Calculated properties

At the r2SCAN level, hcp aluminum (Al) shows an energy above hull of 39 meV/atom, a cohesive energy of 3.55 eV/atom, a states at Fermi level of 0.39 per eV per atom, an unenhanced Sommerfeld coefficient of 0.91 mJ/(mol K²) and a density of 2.80 g/cm³. Experiment gives Al (Fm-3m) a cohesive energy of 78 kcal/mol (298 K). Experiment gives Al (cubic, Fm-3m) a density of 2.7 g/cm³ (293 K). Experiment gives Al (phase not stated) a Sommerfeld coefficient of 1.35 mJ/(mol K²) (normal state in 300 Oe field, low-temperature specific heat).
At the r2SCAN level, CeIrSb (Pnma, orthorhombic) shows an energy above hull of 0.0 meV/atom, a cohesive energy of 5.54 eV/atom, a states at Fermi level of 1.06 per eV per atom, an unenhanced Sommerfeld coefficient of 7.47 mJ/(mol K²), a density of 11.22 g/cm³ and a formation energy with spin-orbit coupling of -0.983 eV/atom.